* Cmcm ScGe(010) on P63/mmc WS2(0001): r²SCAN+rVV10 (remark: this method failed a lab check: work of separation) separation work 0.79 J/m2
* PdSe(001) on GaP(100): r²SCAN+rVV10 separation work 1.29 J/m2, minimum distance across the interface d_min 2.29 Å, interface dipole potential step ΔV 0.409 eV
* MgI2(01-11) on AlInP2(100) [zincblende (110)]: r²SCAN+rVV10 separation work 0.484 J/m2, minimum distance across the interface d_min 2.56 Å, interface dipole potential step ΔV -0.263 eV
* LaCd(110) on Cu2S(100): r²SCAN+rVV10 (remark: this method failed a lab check: work of separation) separation work 2.08 J/m2